DFT results

crystal & space group & theory & D(E$_F$) [per eV per atom] \\
\hline
intermetallic RhPt$_5$Zn$_6$ & P2/m & r2SCAN meta-GGA & 0.24 \\
strontium germanide (Sr$_3$Ge$_4$) & Immm & r2SCAN meta-GGA & 0.40 \\
intermetallic Nb$_3$Ni$_2$ & I4/mmm & r2SCAN meta-GGA & 0.85 \\
titanium gold aluminum carbide (Ti$_4$AuAlC$_2$) & P-6m2 & r2SCAN meta-GGA & 0.57 \\
barium palladium platinum chloride (Ba$_4$PdPtCl$_2$) & P2/m & r2SCAN+rVV10 & 0.62 \\
ZrCoIrZn & F-43m & r2SCAN meta-GGA & 0.35 \\
barium palladium copper germanide (BaPdCuGe$_2$) & I-4m2 & r2SCAN meta-GGA & 0.56 \\
Ba2FeCmO6 & Fm-3m & r2SCAN+U & 0.18 \\
intermetallic YNbGa & P4/nmm & r2SCAN meta-GGA & 0.41 \\
barium bismuth magnesium oxide (Ba$_3$Bi$_2$MgO$_9$) & P-3m1 & r2SCAN meta-GGA & 0.019 \\
C$_3$Ge$_3$Ta$_4$Ti$_2$ & C2/c & r2SCAN meta-GGA & 0.51 \\
CFe$_2$Ho$_2$Si$_2$ & C2/m & r2SCAN meta-GGA & 0.34 \\
Sr2PdAg2 & C2/m & r2SCAN meta-GGA & 0.39 \\
intermetallic Nb$_2$VMo$_3$ & P4/mmm & r2SCAN meta-GGA & 0.61 \\
intermetallic LaPdIn & Pnma & r2SCAN meta-GGA & 0.50 \\
strontium palladium zinc germanide (Sr$_2$Pd$_4$ZnGe$_3$) & P-4m2 & r2SCAN meta-GGA & 0.51 \\